r2SCAN+U gives CrNiMg14O16 [No. 123] a 3d-projected electron count per Ni site in the occupied bands of 8.4, an occupied Ni 3d band centre relative to EF of -4.50 eV, a 3d-projected electron count per Cr site in the occupied bands of 4.4, an occupied Cr 3d band centre relative to EF of -4.47 eV, a 2p-projected electron count per O site in the occupied bands of 5.5 and an occupied O 2p band centre relative to EF of -6.50 eV.
r2SCAN+rVV10 gives C10H24CuN4O14 [P-1] a 2p-projected electron count per N site in the occupied bands of 3.8, an occupied N 2p band center relative to the valence band maximum of -7.13 eV, a 1s-projected electron count per H site in the occupied bands of 0.5, an occupied H 1s band center relative to the valence band maximum of -6.94 eV, a 3d-projected electron count per Cu site in the occupied bands of 9.2 and an occupied Cu 3d band center relative to the valence band maximum of -1.97 eV.
r2SCAN+rVV10 predicts that the (001) surface of Ba2Sc2Bi2S [I4/mmm] (ending in Ba over Bi) has a surface energy of 0.4 J/m2.
r2SCAN+rVV10 gives ZnCdHg2Se4 [No. 121] an atomic volume of 27 A^3/atom.
r2SCAN+rVV10 gives Ga2SrBr6 [No. 146] a Vzz(Sr) of -3.95 ×10²¹ V/m², an asymmetry parameter of the electric field gradient at Sr of 0.00, an absolute value of the nuclear quadrupole coupling constant of strontium of 29.1 MHz and a highest nuclear quadrupole resonance frequency of strontium of 4.85 MHz.
r2SCAN+rVV10 gives Cs2AuZnO [P21/m] an abs. cross section per particle volume (small sphere in water, 400–700 nm) of 15 μm²/μm³ and an abs. cross section per particle volume (small sphere in water, 700–1350 nm) of 12 μm²/μm³.
DFT (r2SCAN) predicts that Co3Mn3S8 [R-3m] has an atomic volume of 17 A^3/atom.
rVV10 predicts that HfTa2S4Se2 [P-3m1] has a lowest zone-center optical phonon frequency (negative if imaginary) of 20.16 cm⁻¹.
strained cells' stresses (r2SCAN) gives CdGaSbS [Pmn21] (temperature: 900, bands: hse06, carriers: electrons, doping: 19) an input longitudinal modulus for the AMSET calculation of 90 GPa.
r2SCAN with HSE06 band edges gives a selenium vacancy in Pt2TlSe3 [No. 164] (in the growth limit that most favours this defect) (remark: further charges may be stable) a formation energy for EF in the middle of the band gap of 1.74 eV.
r2SCAN+U and HSE06 gives Ca6Co3FeO12 [C2] a high-frequency dielectric constant ε∞ of 4.53, an optical refractive index of 2.13, an optical anisotropy Δn of 0.327, a reflectance R (hν < Eg) of 0.130, an electronic part of the polarisability (αel) of 31.8 Å³ per formula unit and a highest LO frequency of the IR-active modes of 676 cm⁻¹.
r2SCAN+U on a learned potential's paths gives interstitial oxygen diffusion in VMg2O4 [No. 141] (ion charge: -2, path: the easiest) an Em of 0.13 eV.
DFT (r2SCAN) predicts that RuCoY2Si2 [No. 115] has a ΘCW of -9.9 K.
DFT (r2SCAN) predicts that Mo2VTaB4 [No. 38] has a bulk modulus B0 of 308 GPa.
hybrid DFT (HSE06) gives C18H32MnN2O8P2 [No. 2] a theoretical electronic band gap of 2.4 eV.
DFT (r2SCAN) gives In2Au7Sr2 [No. 12] a nearest-neighbour Au–In distance of 2.74 Å, an Au–Au nearest-neighbor distance of 2.78 Å and a nearest-neighbour Sr–Au distance of 3.16 Å.
DFT (PBEsol) gives BiMgRbCl6 [No. 149] a shear modulus (VRH average) of 6.11 GPa, a Young's modulus (Voigt–Reuss–Hill average) of 16.20 GPa, an elastic modulus C11 of 32.18 GPa, an elastic modulus C12 of 18.09 GPa and an elastic modulus C13 of 10.83 GPa.
DFT (PBEsol) gives Hf2CAs [No. 194] a theoretical electronic band gap of 0.0 eV.
DFT (r2SCAN) gives Pt2ZrHfSe4Te4 [No. 8] a density of electronic states g(E) within roughly 0.4 eV on either side of the Fermi level of 0.183 states/eV per atom.
DFT (r2SCAN) predicts that Al4Ti2Zr [No. 139] has a room-temperature resistivity of 30 uOhm cm.
DFT (PBEsol) predicts that the (10-10) surface of V2SnC MAX phase [P63/mmc] (remark: perhaps lowered by a distortion) has a surface energy of 1.7 J/m2.
DFT (r2SCAN) predicts that SrSmAlO4 [I4mm] has a lattice thermal conductivity κa at 300 K from r2SCAN BTE calculations of 7.70 W/m-K, a κph(300 K) parallel to b from the Peierls–Boltzmann equation at the r²SCAN level of 7.70 W/m-K, a c-axis phonon thermal conductivity κph at T = 300 K (Boltzmann transport equation, r²SCAN meta-GGA) of 6.03 W/m-K, a mean free path above which phonons carry half of the heat at 300 K (Boltzmann transport, r²SCAN) of 47.7 nm, a directionally averaged lattice thermal conductivity κl at 300 K for a monoisotopic composition (Peierls–Boltzmann equation, r2SCAN) of 7.18 W/m-K and a four-phonon contribution to the total scattering rate of heat-carrying phonons at 300 K (BTE, r2SCAN) of 9.8 %.
DFT (r2SCAN) gives InAu3 [No. 59] an average vibrational frequency of the gold atoms of 67 cm⁻¹ and an average vibrational frequency of the indium atoms of 102 cm⁻¹.
AM05 predicts that CuAu-ordered InGaP2 [P-4m2] (1 + 1 superlattice) has an atomic volume of 23 A^3/atom.